DFT results

With r2SCAN meta-GGA, we obtain for Ir5W4Nb (P4/mmm) an average interband ε₂ between 800 and 2500 nm of 21.

With r2SCAN meta-GGA, we obtain for LaAuSi (P63/mmc) an average interband ε₂ between 800 and 2500 nm of 28.

Calculations on IrRu5Ti6 (Immm) with r2SCAN meta-GGA yield an average interband ε₂ between 800 and 2500 nm of 24.

With r2SCAN meta-GGA, we obtain for Ir2Sr2Ge (C2/c) an average interband ε₂ between 800 and 2500 nm of 20.

Calculations on Ga2Lu (Imma) with r2SCAN meta-GGA yield an average interband ε₂ between 800 and 2500 nm of 34.

With r2SCAN meta-GGA, we obtain for Mn2HfGe2 (I4/mmm) an average interband ε₂ between 800 and 2500 nm of 30.

With r2SCAN meta-GGA, we obtain for Al2IrNb (P4/mmm) an average interband ε₂ between 800 and 2500 nm of 27.

Calculations on Zr2PdSe6 (C2/m) with r²SCAN+rVV10 yield an average interband ε₂ between 800 and 2500 nm of 8.8.

With r2SCAN meta-GGA, we obtain for ZnZr2ScO (P4/mmm) an average interband ε₂ between 800 and 2500 nm of 25.

With r2SCAN meta-GGA, we obtain for CoCrV4 (P4/mmm) an average interband ε₂ between 800 and 2500 nm of 43.

Calculations on RuCaSi2 (P21/m) with r2SCAN meta-GGA yield an average interband ε₂ between 800 and 2500 nm of 20.

Calculations on AuPt6Fe (P4/mmm) with r2SCAN meta-GGA yield an average interband ε₂ between 800 and 2500 nm of 62.

With r2SCAN meta-GGA, we obtain for Ga5CoU (P4/mmm) an average interband ε₂ between 800 and 2500 nm of 28.

Calculations on Al2Pt8Pd (C2/m) with r2SCAN meta-GGA yield an average interband ε₂ between 800 and 2500 nm of 71.

Calculations on Ga3YLa (Cmcm) with r2SCAN meta-GGA yield an average interband ε₂ between 800 and 2500 nm of 27.

With r2SCAN meta-GGA, we obtain for Sn2PtBa2 (C2/m) an average interband ε₂ between 800 and 2500 nm of 18.

Calculations on InPd12Y3 (P4/mmm) with r2SCAN meta-GGA yield an average interband ε₂ between 800 and 2500 nm of 22.

Calculations on Pt6Rh2Ta (P42/mnm) with r2SCAN meta-GGA yield an average interband ε₂ between 800 and 2500 nm of 59.

With r2SCAN meta-GGA, we obtain for GaMg2Sc (P4/mmm) an average interband ε₂ between 800 and 2500 nm of 24.

With r2SCAN meta-GGA, we obtain for Ga2La (P6/mmm) an average interband ε₂ between 800 and 2500 nm of 15.

Calculations on Bi2AgSr2 (C2/m) with r²SCAN+rVV10 yield an average interband ε₂ between 800 and 2500 nm of 17.

With r2SCAN meta-GGA, we obtain for InPt6La2B (R-3m) an average interband ε₂ between 800 and 2500 nm of 42.

Calculations on LaNi2 (C2/m) with r2SCAN meta-GGA yield an average interband ε₂ between 800 and 2500 nm of 38.

Calculations on Rh2PdZnO6 (Cmmm) with r2SCAN meta-GGA yield an average interband ε₂ between 800 and 2500 nm of 9.6.

With r2SCAN meta-GGA, we obtain for Au3Mg (P63/mmc) an average interband ε₂ between 800 and 2500 nm of 41.

With r2SCAN meta-GGA, we obtain for InIrTi4 (C2/m) an average interband ε₂ between 800 and 2500 nm of 40.

With r2SCAN meta-GGA, we obtain for Rh6LaGe3Si (P-6m2) an average interband ε₂ between 800 and 2500 nm of 32.

Calculations on In4Mg6La (P-6m2) with r2SCAN meta-GGA yield an average interband ε₂ between 800 and 2500 nm of 54.

Calculations on Zn4IrRhGe2 (P-6m2) with r2SCAN meta-GGA yield an average interband ε₂ between 800 and 2500 nm of 12.

With r2SCAN meta-GGA, we obtain for Al2V3TiC2 (P3m1) an average interband ε₂ between 800 and 2500 nm of 28.

Calculations on NbZn3Al3 (R-3m) with r2SCAN meta-GGA yield an average interband ε₂ between 800 and 2500 nm of 21.

With r²SCAN+rVV10, we obtain for Y8SbP3Te4 (R-3m) an average interband ε₂ between 800 and 2500 nm of 6.0.